Compound; Symmetry; Method; Result
WMo2NiB3 (tungsten molybdenum nickel boride); Cmcm; DFT (r2SCAN); "nearest-neighbour B–B distance 1.86 angstrom; nearest-neighbour Ni–B distance 2.08 angstrom; nearest-neighbour Mo–B distance 2.30 angstrom; nearest-neighbour W–B distance 2.35 angstrom"
Sc3ZnAl3Si2; P-62m; DFT (r2SCAN); "nearest-neighbour Al–Si distance 2.57 angstrom; nearest-neighbour Zn–Al distance 2.59 angstrom; nearest-neighbour Sc–Zn distance 2.71 angstrom"